Computed values

Sc3MgCu8 (P3m1); r²SCAN; ε′(633 nm) -9.0; imaginary part of the relative permittivity at 633 nm 15
Sc4GaAsSe2 (P2/m); r²SCAN; ε′(633 nm) 3.5; imaginary part of the relative permittivity at 633 nm 12
Zr2SiP3 (P-4m2); r²SCAN; ε′(633 nm) 11; imaginary part of the relative permittivity at 633 nm 17
La3Mg2Ni4 (C2/m); r²SCAN; ε′(633 nm) -3.7; imaginary part of the relative permittivity at 633 nm 19
Sc3Te4 (R3m); r2SCAN+rVV10; ε′(633 nm) 11; imaginary part of the relative permittivity at 633 nm 7.0
La4YAg5 (P4/mmm); r²SCAN; ε′(633 nm) -3.7; imaginary part of the relative permittivity at 633 nm 10
BaBiSb (Cmcm); r2SCAN+rVV10; ε′(633 nm) 1.0; imaginary part of the relative permittivity at 633 nm 8.3
Sc4HfNi5 (P4/mmm); r²SCAN; ε′(633 nm) 0.51; imaginary part of the relative permittivity at 633 nm 7.2
ScHfRuGa (P4mm); r²SCAN; ε′(633 nm) 3.4; imaginary part of the relative permittivity at 633 nm 26
Mg2Au3Ga2 (C2/m); r²SCAN; ε′(633 nm) -2.9; imaginary part of the relative permittivity at 633 nm 20
CuZn2 (Cmcm); r²SCAN; ε′(633 nm) -10; imaginary part of the relative permittivity at 633 nm 6.3
Rh5PtGa4 (P4/mmm); r²SCAN; ε′(633 nm) -0.99; imaginary part of the relative permittivity at 633 nm 20
Pd15In4Bi (P4/mmm); r²SCAN; ε′(633 nm) -8.2; imaginary part of the relative permittivity at 633 nm 28
PdTi2Se6 (C2/m); r2SCAN+rVV10; ε′(633 nm) 9.4; imaginary part of the relative permittivity at 633 nm 8.2
Sr2Zn3In5 (P-4m2); r²SCAN; ε′(633 nm) -7.7; imaginary part of the relative permittivity at 633 nm 27
PtAg6Au8 (R-3); r²SCAN; ε′(633 nm) -10; imaginary part of the relative permittivity at 633 nm 9.9
ordered ScMg0.5Zn2.5 (Amm2); r²SCAN; ε′(633 nm) -6.4; imaginary part of the relative permittivity at 633 nm 16
LaPd4Au (Cmmm); r²SCAN; ε′(633 nm) -2.4; imaginary part of the relative permittivity at 633 nm 26
Zr2Zn2InAl (P-6m2); r²SCAN; ε′(633 nm) 4.1; imaginary part of the relative permittivity at 633 nm 19
IrPtGa2 (P4/mmm); r²SCAN; ε′(633 nm) -0.96; imaginary part of the relative permittivity at 633 nm 12
La3Sn (Pm-3m); r²SCAN; ε′(633 nm) -7.9; imaginary part of the relative permittivity at 633 nm 20
LaCuON (P4/nmm); r²SCAN; ε′(633 nm) 4.2; imaginary part of the relative permittivity at 633 nm 2.8
Y8Si5As (I-4); r²SCAN; ε′(633 nm) 3.2; imaginary part of the relative permittivity at 633 nm 15
Zr3Rh2Si3 (Cmcm); r²SCAN; ε′(633 nm) 4.9; imaginary part of the relative permittivity at 633 nm 19
Ag5PdSe5 (C2/m); r²SCAN; ε′(633 nm) -0.43; imaginary part of the relative permittivity at 633 nm 9.5
Hf2Zn2Ga (C2/m); r²SCAN; ε′(633 nm) 1.7; imaginary part of the relative permittivity at 633 nm 16
AgTa2S4 (P3m1); r2SCAN+rVV10; ε′(633 nm) 8.0; imaginary part of the relative permittivity at 633 nm 4.1
YNiRuGa2 (I-4m2); r²SCAN; ε′(633 nm) -5.2; imaginary part of the relative permittivity at 633 nm 18
CaCoP (P4/nmm); r2SCAN+rVV10; ε′(633 nm) 0.42; imaginary part of the relative permittivity at 633 nm 12
BiSn4Se5 (I4); r2SCAN+rVV10; ε′(633 nm) 10; imaginary part of the relative permittivity at 633 nm 38
Sc2HfPt2 (P4/mbm); r²SCAN; ε′(633 nm) -6.5; imaginary part of the relative permittivity at 633 nm 18
PrPdAl (P-62m); r²SCAN; ε′(633 nm) -0.78; imaginary part of the relative permittivity at 633 nm 18